Computed values

r2SCAN+rVV10 gives KSbSeS (space group C2) a unit cell volume (Z = 4) of 488.5 Å³ and a volume per atom of 30.53 Å³.